ordered Cd₀.₄Zn₀.₆Se (space group No. 160); HSE06 hybrid DFT; theoretical largest eigenvalue gap in the neighborhood of the Fermi level: 1.775 eV; theoretical electronic gap between occupied and empty levels: 1.775 eV
SnZnMgO₄ (space group No. 8); HSE06 hybrid DFT; theoretical largest eigenvalue gap in the neighborhood of the Fermi level: 2.010 eV; theoretical electronic gap between occupied and empty levels: 2.010 eV
TiZr₂Pb₃O₉ (space group No. 8), Bi_Zr, 1/6 substitution; WC; theoretical largest eigenvalue gap in the neighborhood of the Fermi level: 1.780 eV; theoretical electronic gap between occupied and empty levels: 0.224 eV
ZnPVO₅ (space group No. 15), v_P⁰, supercell size: 32 atoms; r2SCAN meta-GGA (remark: doubtful); theoretical largest eigenvalue gap in the neighborhood of the Fermi level: 1.425 eV
ordered Cs₀.₅Rb₁.₅KBi (space group No. 156); LC-ωPBE; theoretical largest eigenvalue gap in the neighborhood of the Fermi level: 4.326 eV; theoretical electronic gap between occupied and empty levels: 4.326 eV
ordered Sr₀.₂₅Ca₀.₇₅SnO₃ (space group No. 6), V_O⁰ (site 8 of 8), supercell size: 40 atoms; HSE06 hybrid DFT; theoretical largest eigenvalue gap in the neighborhood of the Fermi level: 2.269 eV; theoretical electronic gap between occupied and empty levels: 2.269 eV
TiSnTe4 (space group I-4), Se substituting for Te, 1 in 32; HSE06 hybrid DFT; theoretical largest eigenvalue gap in the neighborhood of the Fermi level: 0.599 eV; theoretical electronic gap between occupied and empty levels: 0.599 eV
Cs2NaTlF6 (space group Fm-3m); DD-r2SCANH; theoretical largest eigenvalue gap in the neighborhood of the Fermi level: 8.593 eV; theoretical electronic gap between occupied and empty levels: 8.593 eV
chalcopyrite ZnSnAs2 (space group I-42d); mBJ; theoretical largest eigenvalue gap in the neighborhood of the Fermi level: 0.766 eV; theoretical electronic gap between occupied and empty levels: 0.766 eV [experiment: band gap 0.7 eV]
K2CaMgAs2 (space group P-4m2), Si substituting for As, 1 in 8; r2SCAN meta-GGA; theoretical largest eigenvalue gap in the neighborhood of the Fermi level: 0.585 eV; theoretical electronic gap between occupied and empty levels: 0.585 eV
Ga₂CdSe₂Te₂ (space group No. 5), V_Te⁰, supercell size: 35 atoms; M06-SX (remark: doubtful: the step to a band edge, which was taken from another method's bands, may not hold here); theoretical largest eigenvalue gap in the neighborhood of the Fermi level: 2.042 eV; theoretical electronic gap between occupied and empty levels: 2.042 eV
ordered KTa₀.₇₅Nb₀.₂₅O₃ (space group No. 229), Oᵢ⁰, supercell size: 40 atoms; DFT (PBEsol); theoretical largest eigenvalue gap in the neighborhood of the Fermi level: 1.645 eV; theoretical electronic gap between occupied and empty levels: 1.645 eV